Computed values

monoclinic BaAgAuGeS4 (C2, #5), 300 K; r²SCAN+rVV10; frequency below which heat is carried in 100 nm grains (50%): 32 cm-1; frequency below which heat is carried in 100 nm grains (90%): 83 cm-1
monoclinic RbEu(SO4)2 (C2/c, #15), 600 K; r2SCAN; frequency below which heat is carried in 100 nm grains (50%): 43 cm-1; frequency below which heat is carried in 100 nm grains (90%): 189 cm-1
BaSrMnS3 (Pnma), at 600 K; r²SCAN+rVV10; frequency below which heat is carried in 100 nm grains (50%): 50 cm-1; frequency below which heat is carried in 100 nm grains (90%): 124 cm-1
trigonal MnScIrO6 (P-31c, #163), 600 K; r²SCAN+U; frequency below which heat is carried in 100 nm grains (50%): 90 cm-1; frequency below which heat is carried in 100 nm grains (90%): 269 cm-1